Calculated properties

With GGA-PBEsol, we obtain for magnesium boronitride (Mg3BN3) [P4/mmm] (at 10 GPa) a lowest optical phonon at the zone centre (negative if imaginary) of 141.7 cm⁻¹, a mean linear thermal expansion coefficient at 300 K of 7.996 10⁻⁶/K, a thermal expansion coefficient across the c axis at 300 K of 8.750 10⁻⁶/K, a thermal expansion coefficient along the c axis at 300 K of 6.489 10⁻⁶/K, a mean Grüneisen parameter at 300 K of 1.322 and a heat capacity at constant pressure at 300 K of 120.12 J/(mol K).

With r²SCAN, we obtain for Y2Rh5GeB2 [P4/mbm] an energy above hull of 17 meV/atom, a cohesive energy of 6.01 eV/atom, a states at Fermi level of 0.19 per eV per atom, an unenhanced Sommerfeld coefficient of 4.5 mJ/(mol K²) and a density of 9.24 g/cm³.

Calculations on Li3CuBr6 [R3] with PBEsol+DMFT yield an electronic heat capacity coefficient γ of 34.07 mJ/(mol K²).

With PBEsol+DMFT, we obtain for L21 TiFe2Ga an electronic heat capacity coefficient γ of 18.652 mJ/(mol K²).

With r2SCAN+rVV10, we obtain for amorphous tin gallium oxide (Ga/(Sn+Ga) = 0.24) (remark: a learned potential made the glass) a vibrational entropy at 300 K of 2.31 k_B per atom and a zero-point energy of 69.7 meV/atom.

With r²SCAN, we obtain for Ag6ZnAl [P4/mmm] an energy above hull of 40 meV/atom, a cohesive energy of 2.80 eV/atom, a states at Fermi level of 0.28 per eV per atom, an unenhanced Sommerfeld coefficient of 5.20 mJ/(mol K²) and a density of 9.26 g/cm³.

With r2SCAN+rVV10, we obtain for AgScP2Se6 [P-31c] an isochoric heat capacity (50 K) of 93 J/(mol K), an isochoric heat capacity (100 K) of 157 J/(mol K), an isochoric heat capacity (200 K) of 208 J/(mol K), an isochoric heat capacity (298 K) of 228 J/(mol K), an isochoric heat capacity (600 K) of 243 J/(mol K) and an isochoric heat capacity (1000 K) of 247 J/(mol K).

With r2SCAN+rVV10, we obtain for ScHCl [R-3m] an energy above hull of 0.0 meV/atom, a cohesive energy of 4.23 eV/atom, a states at Fermi level of 0.20 per eV per atom, an unenhanced Sommerfeld coefficient of 1.38 mJ/(mol K²) and a density of 2.95 g/cm³.

With r2SCAN+rVV10, we obtain for Sr4PdBi2Sb2 [C2/m] an energy above hull of 91 meV/atom, a cohesive energy of 3.50 eV/atom, a states at Fermi level of 0.05 per eV per atom, an unenhanced Sommerfeld coefficient of 1.08 mJ/(mol K²), a density of 6.30 g/cm³ and a formation energy with spin-orbit coupling of -0.954 eV/atom.

With r²SCAN, we obtain for Ti5Zn6In [Immm] an energy above hull of 77 meV/atom, a cohesive energy of 3.09 eV/atom, a states at Fermi level of 0.40 per eV per atom, an unenhanced Sommerfeld coefficient of 11.4 mJ/(mol K²) and a density of 6.52 g/cm³.

Calculations on NdPtAl3 [I4mm] with ab initio molecular dynamics (r2SCAN+rVV10, at a learned potential's melting point) yield a heat of fusion by ab initio dynamics of 141.0 kJ/mol, a change of volume on melting of 4.3 %, a volume of the crystal at the calculated melting point, by ab initio dynamics of 20.79 Å³ per atom, a density of the melt at the calculated melting point, by ab initio dynamics of 6.44 g/cm³ and a density of states at the Fermi level of the melt at the calculated melting point, by ab initio dynamics of 0.49 per eV and atom.

Calculations on Ag5PO4 [P-1] with PET-MAD, harmonic, on a structure that the potential relaxed and DFT didn't yield a ratio of the lowest phonon gap's upper edge to its lower (1 if there is no gap) by a learned potential of 1.25, a zero-point energy by a learned potential of 53.9 meV per atom and a vibrational entropy at 298 K by a learned potential of 318 J/(mol K).